Compound, Symmetry, Case, Method, Mean density of states in a window of roughly ±0.4 eV centred on EF [states/eV per atom]
Ga5Mg, C2/m, "Va_{Mg}[0], 36 atoms/cell", HISS, 0.309
AsSb2Te, C2/m, -, mTASK, 0.476
ordered Sr0.25Ca0.75HfSb2, R-3m, at 6 GPa, vdW-DF, 0.227
Nb2CP, P63/mmc, "neutral Nb vacancy, 32-atom cell", rev-vdW-DF2, 0.283